InCdPt (P4/nmm, No. 129) | r2SCAN meta-GGA | V/N 21.9 Å³/atom